With r2SCAN+rVV10, we obtain for Ge3Pb2Te5 [No. 160] a volume of the conventional unit cell (hexagonal axes, Z = 3) of 895.2 Å³ and a volume per atom of 29.84 Å³. With PBEsol, we obtain for Ga2NTa3 [No. 213] a volume of the conventional unit cell (24 atoms) of 335.7 Å³. Calculations on TiPt3S3Se5 [Pm] with r2SCAN+D3(BJ) yield a volume of the conventional unit cell of 250.6 Å³ and a number of atoms in the cell of 12. With vdW-DF3-opt2, we obtain for rhombohedral cesium germanium bromide a volume of the conventional unit cell (hexagonal axes, Z = 3) of 513.9 Å³. Calculations on Si2TiZr [No. 31] with PET-OMat-S (machine-learned potential) yield a volume of the conventional unit cell of 131.0 Å³ and a number of atoms in the cell of 8. With r2SCAN, we obtain for Fe2Ni [No. 63] a volume of the conventional unit cell (Z = 4) of 139.0 Å³. With PBE, we obtain for Al6La2Mg2Pd9 [No. 166] a volume of the conventional unit cell (hexagonal axes, Z = 3) of 1000 Å³ and a volume per atom of 17.55 Å³. Calculations on Co2Ge3Ni4Pt2Si [No. 107] with PBEsol yield a volume of the conventional unit cell (24 atoms) of 298.5 Å³. Calculations on sodium zinc arsenate (NaZnAsO4) [No. 82] with r2SCAN+D4 yield a volume of the conventional unit cell (Z = 2) of 193.6 Å³. With r2SCAN, we obtain for CdPb3SeTe3 [No. 160] a volume of the conventional unit cell (hexagonal axes) of 760.7 Å³ and a number of formula units Z of 3. With PET-MAD-S 1.6 (machine-learned potential), we obtain for Zn4Se2STe [Pm] a volume of the conventional unit cell of 186.5 Å³ and a number of atoms in the cell of 8. Calculations on Mg5S4Se [No. 160] with PET-OMAD-S (machine-learned potential) yield a volume of the conventional unit cell (hexagonal axes) of 696.8 Å³ and a number of atoms in the cell of 30.